Computed values

When orthorhombic In$_{2}$B$_{4}$N$_{3}$P$_{3}$ [Amm2] (under 4 GPa) is calculated with PBE+D3(BJ), the calculated minimum direct band gap is 0.342 eV.
We ran PBEsol0 on cubic double perovskite barium magnesium tungstate and found that its calculated minimum direct band gap is 5.024 eV.
When tetragonal CaLuSe$_{2}$ [I4$_{1}$/amd] is calculated with r2SCAN, for the best-conducting or the mean polarisation, the lowest plasmon excitation energy (polarization-averaged or polarized along the best-conducting direction) is 1.92 eV.
When monoclinic LuFe$_{4}$Hf$_{3}$O$_{12}$ [P2$_{1}$/m] is calculated with r2SCAN+U, the mean atomic volume is 10 Å³ per atom.
We ran r2SCAN on monoclinic Na$_{5}$HfAs$_{3}$ [P2$_{1}$/c] and found that its mass per unit volume is 3.94 g/cm^3, its energy above the convex hull of competing phases is -15 meV atom⁻¹ and its cohesive energy is 3.01 eV per atom.
When tetragonal TlHg$_{4}$F$_{5}$ [P4/nmm] is calculated with r2SCAN with spin-orbit coupling, the E$_{g}$ (r2SCAN+SOC) is 1.72 eV.
When PaRhP [P-6m2] is calculated with r2SCAN, the calculated VBM–CBM gap is 0.0 eV.
When NiAs-type PtBi [P63/mmc] is calculated with r2SCAN+rVV10, the mass per unit volume is 14.79 g/cm^3, the energy above the convex hull of competing phases is -55 meV atom⁻¹, the cohesive energy is 4.60 eV per atom and the N(E$_{F}$) is 0.44 per eV per atom.
We ran r2SCAN on NbBeB [Pmma] and found that its mean atomic volume is 10 Å³ per atom.
We ran r2SCAN on rhombohedral Mn$_{2}$Ni$_{2}$Ga [R$\bar{3}$m] and found that its shear modulus is 62 GPa and its E-modulus is 162 GPa.
When orthorhombic Rb$_{2}$WAs$_{2}$ [Ibam] is calculated with r2SCAN, the mass per unit volume is 5.06 g/cm^3, the energy above the convex hull of competing phases is 57 meV atom⁻¹ and the cohesive energy is 3.44 eV per atom.
We ran HSE06 on LaAgMo2O8 [I-4] and found that its calculated VBM–CBM gap is 4.0 eV.
We ran HSE06 on hexagonal Sr$_{2}$Mg$_{2}$AgP$_{3}$ [P6$_{3}$/mmc] and found that its calculated VBM–CBM gap is 0.9 eV.
When monoclinic MoB$_{2}$O$_{6}$ [Cm] is calculated with r2SCAN+rVV10 (remark: without LO-TO splitting), the maximum zone-center phonon frequency (no LO-TO splitting) is 1365 cm⁻¹.
When rocksalt scandium monosulfide (ε = +2.4% along [001], all other strain components zero) is calculated with optB86b-vdW, the product of resistivity and electron mean free path in the ab plane is 8.420 10⁻¹⁶ Ω m² and the product of resistivity and electron mean free path along the c direction is 8.832 10⁻¹⁶ Ω m².
We ran r2SCAN on orthorhombic WOI$_{3}$ [Immm] and found that its ε(0) is 17.
We ran a learned potential, on a structure that the potential relaxed and DFT didn't on orthorhombic Na$_{4}$MgMoN$_{4}$ [I222] and found that its mean atomic volume of the structure optimised with a machine-learned potential and not with DFT is 14.78 Å³ per atom, its MLFF formation energy E$_{form}$ of the MLFF-optimised structure without DFT re-optimisation is -0.389 eV per atom and its MLIP energy above competing phases (MLIP-relaxed structure, no DFT relaxation) is 49 meV atom⁻¹.
When hexagonal Nb$_{2}$WMoS$_{8}$ [P$\bar{6}$m2] (+0.5% strain applied along the [11$\bar{2}$0] axis) is calculated with rev-vdW-DF2 (remark: doubtful), the D(E) averaged from about 0.4 eV below to about 0.4 eV above E$_{F}$ is 0.362 states/eV per atom.
When orthorhombic strontium selenogallate [Cccm] is calculated with r2SCAN+D3, the mean atomic volume is 27 Å³ per atom.
We ran r2SCAN+rVV10 on rhombohedral CuMgScS$_{3}$ [R3m] and found that its mean atomic volume is 18 Å³ per atom.
We ran r2SCAN+U on Mn2CrO6 [P21/c] and found that its maximum local magnetic moment is 2.54 Bohr magnetons, its J$_{s}$ is 0.00 T and its energy of the lowest non-ferromagnetic order relative to the ferromagnetic state is -12 meV per magnetic atom.
We ran LDA (VWN) on trigonal Hf$_{2}$SnO$_{6}$ [P$\bar{3}$m1] and found that its hole eff. mass (directional harmonic avg.) is 0.959 m0.
When triclinic HgBeCl$_{3}$ [P$\bar{1}$] is calculated with r2SCAN+rVV10, the mass per unit volume is 4.49 g/cm^3, the energy above the convex hull of competing phases is 26 meV atom⁻¹ and the cohesive energy is 3.01 eV per atom.
When tetragonal CsCaSb [P4/nmm] is calculated with an optimally tuned hybrid (PBE-based), the tuned percentage of short-range HF exchange is 34.0 % and the second central moment of the Wannier function used in the tuning procedure is 4.60 Å².
We ran PBE on tetragonal BaMnSbF [P4/nmm] and found that its mass per unit volume is 5.65 g/cm^3, its energy above the convex hull of competing phases is 1 meV atom⁻¹ and its cohesive energy is 4.15 eV per atom.
We ran RPBE on RbLi4F5 [I41/amd] (compare: mixture) and found that its V$_{RPBE}$ is 12.60 Å³ per atom and its RPBE formation energy is -2.751 eV per atom.
We ran r2SCAN+rVV10 on monoclinic Na$_{4}$Bi$_{2}$Te [C2/m] and found that its calculated VBM–CBM gap is 0.0 eV.
When Sn4SSeTe2 [Pm] (-0.8% biaxial strain in the (001) plane) is calculated with MACE-MPA-0 (machine-learned potential) (remark: doubtful: it relaxed to a cell whose proportions differ from the given one's by over 8%), the E$_{strained}$ − E$_{unstrained}$ is 0.326 meV atom⁻¹ and the mean in-plane stress (negative in compression) is -0.207 GPa.
We ran SevenNet-l3i5 (machine-learned potential) on tetragonal sodium plumbite [I4/mmm] and found that its frequency of the lowest Γ-point optical mode (negative values denote imaginary frequencies) is -101.3 cm⁻¹.
We ran PBEsol on tetragonal In$_{2}$GaP$_{2}$As [I$\bar{4}$m2] (remark: without LO-TO splitting) and found that its maximum zone-center phonon frequency (no LO-TO splitting) is 327 cm⁻¹.
We ran r2SCAN on D022 titanium trialuminide and found that its mean atomic volume is 16 Å³ per atom.
We ran PBEsol on rhombohedral Ra$_{2}$AcBiO$_{6}$ [R$\bar{3}$] and found that its mass per unit volume is 9.12 g/cm^3.